Calculated properties

[PET-OMat-S (machine-learned potential)] PbTiO3 [P63/mmc]: unit cell volume = 388.4 Å³, number of formula units Z = 6
[MACE-MPA-0+D3(BJ) (machine-learned potential)] ordered Sb2S1.5Te1.5 [C2/m, no. 12]: conventional cell volume (20 atoms) = 572.8 Å³
[r²SCAN+rVV10] Ra2PdAg [Fm-3m]: cell volume V = 523.4 Å³, number of atoms in the cell = 16
[r²SCAN+rVV10] GeTe2 (germanium ditelluride) [I-42d, no. 122]: volume of the conventional unit cell (12 atoms) = 407.9 Å³, volume per atom = 33.99 Å³
[PET-MAD-S 1.6 (machine-learned potential)] Sc2InN3 [C2/m, no. 12]: volume of the conventional unit cell (Z = 4) = 282.2 Å³
[PET-MAD-S 1.6 (machine-learned potential)] Ta2Nb4AsP5 [Cm]: volume of the conventional unit cell = 387.9 Å³, number of formula units Z = 2
[DFT (r2SCAN)] cubic niobium nitride: volume of the conventional unit cell = 85.84 Å³, number of atoms in the cell = 8, volume per atom = 10.73 Å³
[DFT (r2SCAN)] Ba3Mg3AsP2H3 [R3, no. 146]: cell volume V (hexagonal axes) = 782.9 Å³, number of atoms in the cell = 36
[DFT-PBEsol] TaTi3Si2Ge2 [Pmmm, no. 47]: conventional cell volume = 121.5 Å³, number of formula units Z = 1
[r²SCAN+rVV10] NaLiMnSe2 [P3m1, no. 156]: conventional cell volume (5 atoms) = 106.6 Å³, volume per atom = 21.33 Å³
[hybrid DFT (HSE06)] MoCoIr2 [P4/mmm, no. 123]: unit cell volume = 53.09 Å³, number of formula units Z = 1, volume per atom = 13.27 Å³
[hybrid DFT (HSE06)] LuH2O2Cl [P21/m]: unit cell volume = 140.7 Å³, number of atoms in the cell = 12, volume per atom = 11.73 Å³
[SevenNet-l3i5 (machine-learned potential)] Mg3LaSc2 [P4/mmm, no. 123] (remark: doubtful: it relaxed to a cell whose proportions differ from the given one's by over 8%): conventional cell volume = 156.2 Å³, number of formula units Z = 1, volume per atom = 26.03 Å³
[r²SCAN+rVV10] Cd(OH)F (cadmium hydroxyfluoride) [P212121, no. 19]: volume of the conventional unit cell = 180.8 Å³, number of formula units Z = 4, volume per atom = 11.30 Å³
[DFT (r2SCAN)] MgTlF3 [Pm-3m]: volume of the unit cell = 67.93 Å³, number of formula units Z = 1
[GFN1-xTB (tight binding)] CSi5 [I-4m2, no. 119]: volume of the unit cell = 214.4 Å³, number of formula units Z = 2
[r²SCAN+rVV10] CaAu3P2 [P63/mmc]: cell volume (Z = 2) = 257.4 Å³, volume per atom = 21.45 Å³
[PET-OMat-S (machine-learned potential)] MoW2RuCN [Imm2, no. 44]: cell volume V (Z = 2) = 146.6 Å³
[DFT (r2SCAN)] SrSn2 [I41/amd]: unit cell volume (12 atoms) = 397.8 Å³
[DFT-PBEsol] Cd2AsCl [P3m1, no. 156]: unit cell volume (4 atoms) = 115.0 Å³
[r²SCAN+rVV10] Ag2IrCl6 [R-3]: conventional cell volume (hexagonal axes) = 599.4 Å³, number of formula units Z = 3
[PET-OMAD-S (machine-learned potential)] Sc3CuAu2Si3 [Amm2]: unit cell volume (Z = 2) = 293.5 Å³
[SevenNet-0 (machine-learned potential)] BaSrAu3Pb4As [Pmm2, no. 25]: volume of the unit cell = 301.9 Å³, number of formula units Z = 1
[DFT (r2SCAN)] Ir4Sb3AsTe4 [Cm, no. 8]: unit-cell volume (Z = 2) = 542.5 Å³
[hybrid DFT (HSE06)] Sr3GeO5 [P4/ncc]: volume of the conventional unit cell = 573.1 Å³, number of formula units Z = 4
[DFT (r2SCAN)] Cs3KHf2O6 [P-1, no. 2]: cell volume = 495.4 Å³, number of atoms in the cell = 24
[hybrid DFT (HSE06)] Ca2NF (calcium nitride fluoride) [I41/amd, no. 141]: unit-cell volume = 247.5 Å³, number of atoms in the cell = 16, volume per atom = 15.47 Å³
[r²SCAN+rVV10] TlAgSeS [I212121]: unit cell volume = 429.4 Å³, number of formula units Z = 4
[hybrid DFT (HSE06)] YPdLi4 [F-43m, no. 216]: cell volume V = 417.3 Å³, number of atoms in the cell = 24
[vdW-DF2] AuIn [P63/mmc, no. 194] (remark: doubtful: it relaxed to a cell whose proportions differ from the given one's by over 8%): unit cell volume (Z = 2) = 107.4 Å³, volume per atom = 26.85 Å³
[SevenNet-l3i5 (machine-learned potential)] SrPd5 [P6/mmm, no. 191]: volume of the conventional unit cell = 115.3 Å³, number of formula units Z = 1
[MACE-MPA-0 (machine-learned potential)] SnS (tin monosulfide) [Pnma, no. 62]: unit cell volume (8 atoms) = 209.1 Å³, volume per atom = 26.13 Å³